{"formula": "PdSeO3 (palladium(II) selenite)", "sg": "C2/m", "case": "p-type conduction", "xc": "HSE06 + spin-orbit coupling", "Seebeck coefficient at 600 K (doping 1e+18 per cm³) [μV/K]": 715, "Seebeck coefficient at 600 K (doping 1e+19 per cm³) [μV/K]": 517, "Seebeck coefficient at 600 K (doping 1e+20 per cm³) [μV/K]": 319, "Seebeck coefficient at 600 K (doping 1e+21 per cm³) [μV/K]": 128}
{"formula": "BiInSe2", "sg": "R3m", "case": "conduction-band electrons", "xc": "r2SCAN + spin-orbit coupling", "remark": "The undoped crystal's own electrons and holes change the coefficient by 10 μV/K or more up to 10¹⁸ per cm³ at 300 K, up to 10¹⁹ at 600 K and up to 10²⁰ at 900 K, and the second set's often at heavier doping and lower temperature too. Those values, of which some even have their sign reversed, hang on the gap, and on giving electrons and holes the same relaxation time. r2SCAN usually makes a gap too narrow. HSE06 gives these bands a gap of 0.20 eV", "Seebeck coefficient at 600 K (doping 1e+18 per cm³) [μV/K]": -25, "Seebeck coefficient at 600 K (doping 1e+19 per cm³) [μV/K]": -226, "Seebeck coefficient at 600 K (doping 1e+20 per cm³) [μV/K]": -161, "Seebeck coefficient at 600 K (doping 1e+21 per cm³) [μV/K]": -72}
{"formula": "ZnInAsSe", "sg": "R3m", "case": "conduction-band electrons", "xc": "HSE06 + spin-orbit coupling", "Seebeck coefficient at 600 K (doping 1e+18 per cm³) [μV/K]": -274, "Seebeck coefficient at 600 K (doping 1e+19 per cm³) [μV/K]": -112}
{"formula": "Rh2TeO6", "sg": "P4_2/mnm", "case": "conduction-band electrons", "xc": "r2SCAN + spin-orbit coupling", "remark": "The undoped crystal's own electrons and holes change the coefficient by 10 μV/K or more up to 10²⁰ per cm³ at 300 K, up to 10²⁰ at 600 K and up to 10²¹ at 900 K, and the second set's often at heavier doping and lower temperature too. Those values hang on the gap, and on giving electrons and holes the same relaxation time. r2SCAN usually makes a gap too narrow. HSE06 gives these bands a gap of 1.50 eV", "Seebeck coefficient at 600 K (doping 1e+18 per cm³) [μV/K]": -156, "Seebeck coefficient at 600 K (doping 1e+19 per cm³) [μV/K]": -157, "Seebeck coefficient at 600 K (doping 1e+20 per cm³) [μV/K]": -168, "Seebeck coefficient at 600 K (doping 1e+21 per cm³) [μV/K]": -113}
{"formula": "Ag2HgGeTe4", "sg": "I-4", "case": "conduction-band electrons", "xc": "r2SCAN + spin-orbit coupling", "remark": "The undoped crystal's own electrons and holes change the coefficient by 10 μV/K or more up to 10¹⁸ per cm³ at 300 K, up to 10¹⁹ at 600 K and up to 10²⁰ at 900 K, and the second set's often at heavier doping and lower temperature too. Those values hang on the gap, and on giving electrons and holes the same relaxation time. r2SCAN usually makes a gap too narrow. HSE06 gives these bands a gap of 0.33 eV", "Seebeck coefficient at 600 K (doping 1e+18 per cm³) [μV/K]": -82, "Seebeck coefficient at 600 K (doping 1e+19 per cm³) [μV/K]": -138, "Seebeck coefficient at 600 K (doping 1e+20 per cm³) [μV/K]": -119}
{"formula": "Ba6TeSe2S3", "sg": "C2/m", "case": "conduction-band electrons", "xc": "HSE06 + spin-orbit coupling", "Seebeck coefficient at 600 K (doping 1e+18 per cm³) [μV/K]": -586, "Seebeck coefficient at 600 K (doping 1e+19 per cm³) [μV/K]": -388, "Seebeck coefficient at 600 K (doping 1e+20 per cm³) [μV/K]": -199, "Seebeck coefficient at 600 K (doping 1e+21 per cm³) [μV/K]": -59}
{"formula": "LiTcO4·3H2O", "sg": "P6_3mc", "case": "p-type conduction", "xc": "r2SCAN + spin-orbit coupling", "remark": "The holes are so heavy that they may hop rather than move in bands, which the calculation assumes", "Seebeck coefficient at 600 K (doping 1e+18 per cm³) [μV/K]": 856, "Seebeck coefficient at 600 K (doping 1e+19 per cm³) [μV/K]": 658, "Seebeck coefficient at 600 K (doping 1e+20 per cm³) [μV/K]": 460, "Seebeck coefficient at 600 K (doping 1e+21 per cm³) [μV/K]": 264}
{"formula": "PdSe6Br2", "sg": "P-1", "case": "conduction-band electrons", "xc": "r2SCAN + spin-orbit coupling", "remark": "The undoped crystal's own electrons and holes change the coefficient by 10 μV/K or more up to 10¹⁹ per cm³ at 900 K, and the second set's often at heavier doping and lower temperature too. Those values hang on the gap, and on giving electrons and holes the same relaxation time. r2SCAN usually makes a gap too narrow. HSE06 gives these bands a gap of 1.60 eV", "Seebeck coefficient at 600 K (doping 1e+18 per cm³) [μV/K]": -717, "Seebeck coefficient at 600 K (doping 1e+19 per cm³) [μV/K]": -520, "Seebeck coefficient at 600 K (doping 1e+20 per cm³) [μV/K]": -323, "Seebeck coefficient at 600 K (doping 1e+21 per cm³) [μV/K]": -129}
{"formula": "LaBiO2Te", "sg": "I4mm", "case": "conduction-band electrons", "xc": "HSE06 + spin-orbit coupling", "Seebeck coefficient at 600 K (doping 1e+18 per cm³) [μV/K]": -457, "Seebeck coefficient at 600 K (doping 1e+19 per cm³) [μV/K]": -269, "Seebeck coefficient at 600 K (doping 1e+20 per cm³) [μV/K]": -147, "Seebeck coefficient at 600 K (doping 1e+21 per cm³) [μV/K]": -65}
{"formula": "Ba3WO6 (tribarium tungstate)", "sg": "C2/m", "case": "conduction-band electrons", "xc": "HSE06 + spin-orbit coupling", "Seebeck coefficient at 600 K (doping 1e+18 per cm³) [μV/K]": -594, "Seebeck coefficient at 600 K (doping 1e+19 per cm³) [μV/K]": -398, "Seebeck coefficient at 600 K (doping 1e+20 per cm³) [μV/K]": -220, "Seebeck coefficient at 600 K (doping 1e+21 per cm³) [μV/K]": -101}
{"formula": "MoS2 (moly disulfide)", "sg": "P6_3/mmc", "case": "conduction-band electrons", "xc": "HSE06 + spin-orbit coupling", "Seebeck coefficient at 600 K (doping 1e+18 per cm³) [μV/K]": -664, "Seebeck coefficient at 600 K (doping 1e+19 per cm³) [μV/K]": -466, "Seebeck coefficient at 600 K (doping 1e+20 per cm³) [μV/K]": -271, "Seebeck coefficient at 600 K (doping 1e+21 per cm³) [μV/K]": -112}
{"formula": "CaMgZnF6", "sg": "P-31c", "case": "conduction-band electrons", "xc": "HSE06 + spin-orbit coupling", "Seebeck coefficient at 600 K (doping 1e+18 per cm³) [μV/K]": -505, "Seebeck coefficient at 600 K (doping 1e+19 per cm³) [μV/K]": -309, "Seebeck coefficient at 600 K (doping 1e+20 per cm³) [μV/K]": -135}
{"formula": "HfNI (hafnium nitride iodide)", "sg": "R-3m", "case": "conduction-band electrons", "xc": "HSE06 + spin-orbit coupling", "Seebeck coefficient at 600 K (doping 1e+18 per cm³) [μV/K]": -648, "Seebeck coefficient at 600 K (doping 1e+19 per cm³) [μV/K]": -450, "Seebeck coefficient at 600 K (doping 1e+20 per cm³) [μV/K]": -252, "Seebeck coefficient at 600 K (doping 1e+21 per cm³) [μV/K]": -68}
{"formula": "ZrRh3B", "sg": "Pm-3m", "case": "electrons", "xc": "r2SCAN + spin-orbit coupling", "remark": "The undoped crystal's own electrons and holes change the coefficient by 10 μV/K or more up to 10²⁰ per cm³ at 300 K, up to 10²⁰ at 600 K and up to 10²⁰ at 900 K, and the second set's often at heavier doping and lower temperature too. Those values, of which some even have their sign reversed, hang on the overlap, and on giving electrons and holes the same relaxation time. r2SCAN can close a real gap. HSE06 gives these bands no gap", "Seebeck coefficient at 600 K (doping 1e+18 per cm³) [μV/K]": -6, "Seebeck coefficient at 600 K (doping 1e+19 per cm³) [μV/K]": -8, "Seebeck coefficient at 600 K (doping 1e+20 per cm³) [μV/K]": -23, "Seebeck coefficient at 600 K (doping 1e+21 per cm³) [μV/K]": -47}
{"formula": "La2OSeF2", "sg": "R-3m", "case": "conduction-band electrons", "xc": "HSE06 + spin-orbit coupling", "Seebeck coefficient at 600 K (doping 1e+18 per cm³) [μV/K]": -641, "Seebeck coefficient at 600 K (doping 1e+19 per cm³) [μV/K]": -442, "Seebeck coefficient at 600 K (doping 1e+20 per cm³) [μV/K]": -246, "Seebeck coefficient at 600 K (doping 1e+21 per cm³) [μV/K]": -74}
{"formula": "Ta2PdSe2S4", "sg": "C2/m", "case": "p-type conduction", "xc": "HSE06 + spin-orbit coupling", "Seebeck coefficient at 600 K (doping 1e+18 per cm³) [μV/K]": -12, "Seebeck coefficient at 600 K (doping 1e+19 per cm³) [μV/K]": -11}
{"formula": "M′-samarium orthotantalate", "case": "p-type conduction", "xc": "hybrid DFT (HSE06)", "Seebeck coefficient at 600 K (doping 1e+18 per cm³) [μV/K]": 712, "Seebeck coefficient at 600 K (doping 1e+19 per cm³) [μV/K]": 515, "Seebeck coefficient at 600 K (doping 1e+20 per cm³) [μV/K]": 321, "Seebeck coefficient at 600 K (doping 1e+21 per cm³) [μV/K]": 160}
{"formula": "Mg2TaN3", "sg": "C2/m", "case": "electrons", "xc": "HSE06 + spin-orbit coupling", "Seebeck coefficient at 600 K (doping 1e+18 per cm³) [μV/K]": -499, "Seebeck coefficient at 600 K (doping 1e+19 per cm³) [μV/K]": -305, "Seebeck coefficient at 600 K (doping 1e+20 per cm³) [μV/K]": -145, "Seebeck coefficient at 600 K (doping 1e+21 per cm³) [μV/K]": -74}
{"formula": "caesium silver bismuth chloride double perovskite", "sg": "Fm-3m", "case": "conduction-band electrons", "xc": "r2SCAN + spin-orbit coupling", "Seebeck coefficient at 600 K (doping 1e+18 per cm³) [μV/K]": -652, "Seebeck coefficient at 600 K (doping 1e+19 per cm³) [μV/K]": -454, "Seebeck coefficient at 600 K (doping 1e+20 per cm³) [μV/K]": -261, "Seebeck coefficient at 600 K (doping 1e+21 per cm³) [μV/K]": -82}
{"formula": "LaAl(BO3)2", "sg": "R-3", "case": "holes", "xc": "HSE06 + spin-orbit coupling", "Seebeck coefficient at 600 K (doping 1e+18 per cm³) [μV/K]": 853, "Seebeck coefficient at 600 K (doping 1e+19 per cm³) [μV/K]": 655, "Seebeck coefficient at 600 K (doping 1e+20 per cm³) [μV/K]": 456, "Seebeck coefficient at 600 K (doping 1e+21 per cm³) [μV/K]": 258}
{"formula": "La2PdS3", "sg": "C2/c", "case": "conduction-band electrons", "xc": "HSE06 + spin-orbit coupling", "Seebeck coefficient at 600 K (doping 1e+18 per cm³) [μV/K]": -453, "Seebeck coefficient at 600 K (doping 1e+19 per cm³) [μV/K]": -260, "Seebeck coefficient at 600 K (doping 1e+20 per cm³) [μV/K]": -100}
{"formula": "Ag3SbS4", "sg": "I-42m", "case": "p-type conduction", "xc": "HSE06 + spin-orbit coupling", "Seebeck coefficient at 600 K (doping 1e+18 per cm³) [μV/K]": 721, "Seebeck coefficient at 600 K (doping 1e+19 per cm³) [μV/K]": 523, "Seebeck coefficient at 600 K (doping 1e+20 per cm³) [μV/K]": 328, "Seebeck coefficient at 600 K (doping 1e+21 per cm³) [μV/K]": 150}
{"formula": "InF (indium(I) fluoride)", "sg": "P4/nmm", "case": "conduction-band electrons", "xc": "r2SCAN + spin-orbit coupling", "remark": "The undoped crystal's own electrons and holes change the coefficient by 10 μV/K or more up to 10²⁰ per cm³ at 300 K, up to 10²¹ at 600 K and up to 10²¹ at 900 K, and the second set's often at heavier doping and lower temperature too. Those values hang on the overlap, and on giving electrons and holes the same relaxation time. r2SCAN can close a real gap. HSE06 gives these bands no gap", "Seebeck coefficient at 600 K (doping 1e+18 per cm³) [μV/K]": -14, "Seebeck coefficient at 600 K (doping 1e+19 per cm³) [μV/K]": -15, "Seebeck coefficient at 600 K (doping 1e+20 per cm³) [μV/K]": -15, "Seebeck coefficient at 600 K (doping 1e+21 per cm³) [μV/K]": -17}
{"formula": "57R-carborundum", "sg": "R3m", "case": "p-type conduction", "xc": "r2SCAN + spin-orbit coupling", "Seebeck coefficient at 600 K (doping 1e+18 per cm³) [μV/K]": 704, "Seebeck coefficient at 600 K (doping 1e+19 per cm³) [μV/K]": 506, "Seebeck coefficient at 600 K (doping 1e+20 per cm³) [μV/K]": 309, "Seebeck coefficient at 600 K (doping 1e+21 per cm³) [μV/K]": 127}
{"formula": "ordered Cd0.25Zn0.75S", "sg": "P-43m", "case": "p-type conduction", "xc": "r2SCAN + spin-orbit coupling", "Seebeck coefficient at 600 K (doping 1e+18 per cm³) [μV/K]": 700, "Seebeck coefficient at 600 K (doping 1e+19 per cm³) [μV/K]": 502, "Seebeck coefficient at 600 K (doping 1e+20 per cm³) [μV/K]": 307, "Seebeck coefficient at 600 K (doping 1e+21 per cm³) [μV/K]": 130}
{"formula": "BeGeAsP", "sg": "I2_12_12_1", "case": "conduction-band electrons", "xc": "r2SCAN + spin-orbit coupling", "remark": "The undoped crystal's own electrons and holes change the coefficient by 10 μV/K or more up to 10¹⁸ per cm³ at 900 K, and the second set's often at heavier doping and lower temperature too. Those values hang on the gap, and on giving electrons and holes the same relaxation time. r2SCAN usually makes a gap too narrow. HSE06 gives these bands a gap of 1.32 eV", "Seebeck coefficient at 600 K (doping 1e+18 per cm³) [μV/K]": -539, "Seebeck coefficient at 600 K (doping 1e+19 per cm³) [μV/K]": -344, "Seebeck coefficient at 600 K (doping 1e+20 per cm³) [μV/K]": -171, "Seebeck coefficient at 600 K (doping 1e+21 per cm³) [μV/K]": -74}
{"formula": "NaMgF3", "sg": "Pnma", "case": "holes", "xc": "r2SCAN + spin-orbit coupling", "remark": "The holes are so heavy that they may hop rather than move in bands, which the calculation assumes", "Seebeck coefficient at 600 K (doping 1e+18 per cm³) [μV/K]": 937, "Seebeck coefficient at 600 K (doping 1e+19 per cm³) [μV/K]": 739, "Seebeck coefficient at 600 K (doping 1e+20 per cm³) [μV/K]": 541, "Seebeck coefficient at 600 K (doping 1e+21 per cm³) [μV/K]": 343}
{"formula": "MgZn2O3", "sg": "Immm", "case": "p-type conduction", "xc": "HSE06 + spin-orbit coupling", "Seebeck coefficient at 600 K (doping 1e+18 per cm³) [μV/K]": 794, "Seebeck coefficient at 600 K (doping 1e+19 per cm³) [μV/K]": 595, "Seebeck coefficient at 600 K (doping 1e+20 per cm³) [μV/K]": 399, "Seebeck coefficient at 600 K (doping 1e+21 per cm³) [μV/K]": 216}
{"formula": "HoPtBi", "sg": "F-43m", "case": "conduction-band electrons", "xc": "r2SCAN + spin-orbit coupling", "remark": "The undoped crystal's own electrons and holes change the coefficient by 10 μV/K or more up to 10¹⁹ per cm³ at 300 K, up to 10²⁰ at 600 K and up to 10²⁰ at 900 K, and the second set's often at heavier doping and lower temperature too. Those values hang on the overlap, and on giving electrons and holes the same relaxation time. In the DFT code and without spin-orbit coupling, HSE06 gives these bands no gap", "Seebeck coefficient at 600 K (doping 1e+18 per cm³) [μV/K]": -62, "Seebeck coefficient at 600 K (doping 1e+19 per cm³) [μV/K]": -73, "Seebeck coefficient at 600 K (doping 1e+20 per cm³) [μV/K]": -106, "Seebeck coefficient at 600 K (doping 1e+21 per cm³) [μV/K]": -67}
{"formula": "AgP15", "sg": "P-1", "case": "electrons", "xc": "r2SCAN + spin-orbit coupling", "remark": "The undoped crystal's own electrons and holes change the coefficient by 10 μV/K or more up to 10¹⁸ per cm³ at 900 K, and the second set's often at heavier doping and lower temperature too. Those values hang on the gap, and on giving electrons and holes the same relaxation time. r2SCAN usually makes a gap too narrow. HSE06 gives these bands a gap of 1.64 eV", "Seebeck coefficient at 600 K (doping 1e+18 per cm³) [μV/K]": -644, "Seebeck coefficient at 600 K (doping 1e+19 per cm³) [μV/K]": -447, "Seebeck coefficient at 600 K (doping 1e+20 per cm³) [μV/K]": -259, "Seebeck coefficient at 600 K (doping 1e+21 per cm³) [μV/K]": -104}
{"formula": "Bi2Cu2O2TeSe", "sg": "P4mm", "case": "holes", "xc": "HSE06 + spin-orbit coupling", "Seebeck coefficient at 600 K (doping 1e+18 per cm³) [μV/K]": 12, "Seebeck coefficient at 600 K (doping 1e+19 per cm³) [μV/K]": 229, "Seebeck coefficient at 600 K (doping 1e+20 per cm³) [μV/K]": 280, "Seebeck coefficient at 600 K (doping 1e+21 per cm³) [μV/K]": 98}
{"formula": "BaYAgS3", "sg": "Cmcm", "case": "conduction-band electrons", "xc": "r2SCAN + spin-orbit coupling", "Seebeck coefficient at 600 K (doping 1e+18 per cm³) [μV/K]": -555, "Seebeck coefficient at 600 K (doping 1e+19 per cm³) [μV/K]": -358, "Seebeck coefficient at 600 K (doping 1e+20 per cm³) [μV/K]": -174, "Seebeck coefficient at 600 K (doping 1e+21 per cm³) [μV/K]": -53}